Computed values

Compound  Symmetry  Case  Method  Result
Ca3TeO6  P21/c, monoclinic  T = 600 K  r²SCAN  cubic anharmonicity of the forces at classical thermal amplitudes as a percentage of the harmonic term 20; percent of heat-carrying phonon scattering due to four-phonon processes 24; tunnelling contribution as a percentage of thermal conductivity 38
In3O2F5  Pnma  at 600 K  r²SCAN  cubic anharmonicity of the forces at classical thermal amplitudes as a percentage of the harmonic term 22; percent of heat-carrying phonon scattering due to four-phonon processes 13; tunnelling contribution as a percentage of thermal conductivity 45
K2SrP4O12  I-4, tetragonal  T = 300 K  r²SCAN  cubic anharmonicity of the forces at classical thermal amplitudes as a percentage of the harmonic term 14; percent of heat-carrying phonon scattering due to four-phonon processes 13; tunnelling contribution as a percentage of thermal conductivity 23
K2AgSb  Cmcm, orthorhombic  T = 300 K  r²SCAN+rVV10  cubic anharmonicity of the forces at classical thermal amplitudes as a percentage of the harmonic term 26; percent of heat-carrying phonon scattering due to four-phonon processes 14; tunnelling contribution as a percentage of thermal conductivity 9
LaPS  Pnma  at 600 K  r²SCAN  cubic anharmonicity of the forces at classical thermal amplitudes as a percentage of the harmonic term 24; percent of heat-carrying phonon scattering due to four-phonon processes 8; tunnelling contribution as a percentage of thermal conductivity 5
MgV2O6  C2/m, monoclinic  T = 300 K  r²SCAN  cubic anharmonicity of the forces at classical thermal amplitudes as a percentage of the harmonic term 14; percent of heat-carrying phonon scattering due to four-phonon processes 18; tunnelling contribution as a percentage of thermal conductivity 14
NaLuCl4  Pbcn, orthorhombic  T = 300 K  r²SCAN+rVV10  cubic anharmonicity of the forces at classical thermal amplitudes as a percentage of the harmonic term 24; percent of heat-carrying phonon scattering due to four-phonon processes 15; tunnelling contribution as a percentage of thermal conductivity 25
SrTaO3  Pnma, orthorhombic  T = 600 K  r²SCAN  cubic anharmonicity of the forces at classical thermal amplitudes as a percentage of the harmonic term 20; percent of heat-carrying phonon scattering due to four-phonon processes 26; tunnelling contribution as a percentage of thermal conductivity 19
LiInW2O8  C2/c  at 600 K  r²SCAN  cubic anharmonicity of the forces at classical thermal amplitudes as a percentage of the harmonic term 20; percent of heat-carrying phonon scattering due to four-phonon processes 13; tunnelling contribution as a percentage of thermal conductivity 28
calcite-type InBO3  -  T = 600 K  r²SCAN  cubic anharmonicity of the forces at classical thermal amplitudes as a percentage of the harmonic term 19; percent of heat-carrying phonon scattering due to four-phonon processes 10; tunnelling contribution as a percentage of thermal conductivity 5
Tm2CuB4O10  P21/c, monoclinic  T = 600 K  r²SCAN  cubic anharmonicity of the forces at classical thermal amplitudes as a percentage of the harmonic term 16; percent of heat-carrying phonon scattering due to four-phonon processes 8; tunnelling contribution as a percentage of thermal conductivity 23
GeS  P21/m, monoclinic  T = 600 K  r²SCAN+rVV10  cubic anharmonicity of the forces at classical thermal amplitudes as a percentage of the harmonic term 27; percent of heat-carrying phonon scattering due to four-phonon processes 13; tunnelling contribution as a percentage of thermal conductivity 8
SrCa5O6  C2/m, monoclinic  T = 600 K  r²SCAN  cubic anharmonicity of the forces at classical thermal amplitudes as a percentage of the harmonic term 20; percent of heat-carrying phonon scattering due to four-phonon processes 12
ordered CdSnSb0.5P1.5  C2, monoclinic  T = 600 K  r²SCAN+rVV10  cubic anharmonicity of the forces at classical thermal amplitudes as a percentage of the harmonic term 26; percent of heat-carrying phonon scattering due to four-phonon processes 26; tunnelling contribution as a percentage of thermal conductivity 2
CuIn5S8 thiospinel  -  T = 300 K  r²SCAN  cubic anharmonicity of the forces at classical thermal amplitudes as a percentage of the harmonic term 20; percent of heat-carrying phonon scattering due to four-phonon processes 10; tunnelling contribution as a percentage of thermal conductivity 8
βII-Li2MnSiO4  -  T = 300 K  r²SCAN+U  cubic anharmonicity of the forces at classical thermal amplitudes as a percentage of the harmonic term 16; percent of heat-carrying phonon scattering due to four-phonon processes 5; tunnelling contribution as a percentage of thermal conductivity 3